r²SCAN predicts that IrRhRuV in Pmmm has a magnetic moment of 0.00 μB per formula unit.

r²SCAN predicts that As3Fe2Sb in Pm has a magnetic moment of 0.93 μB per formula unit.

r²SCAN predicts that YSc3O6 in Ibca has a magnetic moment of 0.00 μB per formula unit.

r²SCAN predicts that SiHS in R3 has a magnetic moment of 0.00 μB per formula unit.

r²SCAN gives Ba2NiO6Sb in R-3m a magnetic moment of 0.00 μB per formula unit.

LDA predicts that Cl6NaTi2 in P-31m has a magnetic moment of 3.00 μB per formula unit.

r²SCAN predicts that O6PtTi2 in P2/m has a magnetic moment of 0.00 μB per formula unit.

r²SCAN predicts that C6Cs2FeMgN6 in Fm-3m has a magnetic moment of 0.00 μB per formula unit.

r2SCAN+rVV10 gives Sb8Te9 in R-3m a magnetic moment of 0.00 μB per formula unit.

r2SCAN+rVV10 predicts that As2LaTi in P3 has a magnetic moment of 0.00 μB per formula unit.

HSEsol gives TiVO4 in Pnc2 a magnetic moment of 1.00 μB per formula unit.

r²SCAN predicts that Li7MgN3 in Amm2 has a magnetic moment of 0.00 μB per formula unit.

r²SCAN gives Ga4O24Sr7Ta4Ti in P1 a magnetic moment of 0.00 μB per formula unit.

PBE gives BeOs2 in I4/mcm a magnetic moment of 0.00 μB per formula unit.

r2SCAN+U+rVV10 gives FeO4Sr2 in Cmce (remark: the magnetic order is undecided) a magnetic moment of 4.00 μB per formula unit.

HSE06 predicts that Ag2Ga2SSe3 in C2 has a magnetic moment of 0.00 μB per formula unit.

r2SCAN+U gives Ca2Fe2O5 in Pmmm a magnetic moment of 0.00 μB per formula unit.

HISS gives Pt2Cu2Mn in R-3m (remark: not the ground state) a magnetic moment of 4.62 μB per formula unit.

HSE06 predicts that CaLi2Nb4O8 in P-62m has a magnetic moment of 0.00 μB per formula unit.

r2SCAN+U gives CsV2O5 in P21/c a magnetic moment of 0.00 μB per formula unit.

r²SCAN gives La6VN in P-1 (remark: the magnetic order is undecided) a magnetic moment of 1.91 μB per formula unit.

r²SCAN gives MoPd5Te in P4/mmm a magnetic moment of 0.00 μB per formula unit.

r²SCAN predicts that BFe2Tc in Cmcm has a magnetic moment of 0.00 μB per formula unit.

LDA predicts that AlCr4V in P4/mmm has a magnetic moment of 0.00 μB per formula unit.